Computed values

We ran AM05 on InAlO₃ (space group R3c) and found that its volume of the unit cell (hexagonal axes, Z = 6) is 308.3 Å³. When CaAu₄Sb (space group F4̄3m) is calculated with GGA-PBEsol, the volume of the unit cell is 486.8 Å³ and the number of atoms in the cell is 24. When Zn₂SnTe₂Se₂ (space group P2) is calculated with HISS+SOC, the volume of the unit cell is 201.0 Å³ and the number of atoms in the cell is 7. When InSbS3 (space group R3m) is calculated with PBE+D3(BJ), the volume of the unit cell (hexagonal axes) is 342.9 Å³ and the number of formula units Z is 3.